crystal  symmetry  system  theory  remark  result
germanium(IV) sulfate  C2/c  free carriers (electrons)  HSE06+SOC  -  Seebeck coefficient at 900 K (doping 1e+18 per cm³) -671 μV/K; Seebeck coefficient at 900 K (doping 1e+19 per cm³) -473 μV/K; Seebeck coefficient at 900 K (doping 1e+20 per cm³) -280 μV/K; Seebeck coefficient at 900 K (doping 1e+21 per cm³) -119 μV/K
Sc2Mg3Zr2  Cmmm  -  r²SCAN  -  unscreened plasma energy of free electrons 3.12 eV; least unscreened plasma energy over polarisations 2.26 eV; lowest plasmon 13.34 eV; plasmonic quality −ε1/ε2 at 633 nm 0.51; sunlight absorbed by an opaque piece 32 %; daylight through a 10 nm film 18 %
K2CaCeSe4  P2/m  -  r2SCAN+rVV10  -  calculated band gap 1.0 eV
DyWO4Br  P-1  -  r²SCAN  4f levels left out  energy above hull 0.0 meV/atom; density 6.52 g/cm³; formation energy with spin-orbit coupling -2.739 eV/atom